Simulation summary

With r2SCAN with spin-orbit coupling, by independent particles and with the shift to HSE06's gap, at 589 nm, we obtain for ZnBeTe$_2$ (P-4m2) (gap: HSE06, wavelength: 589, thickness: 500) a refractive index n at 589 nm with SOC (below the direct band gap) of 2.89 and a birefringence at 589 nm (if below the direct band gap, with SOC) of 0.017.